DFT (r2SCAN) gives an isolated Be solute atom in Zr₂Al₃C₄ (space group P6₃/mmc) a solution energy of Be on the C site of 2.36 eV, a ΔH_sol(Be on C site) at saturation of 2.58 eV and a change in supercell volume on replacing one carbon atom with beryllium of 7.7 Å3.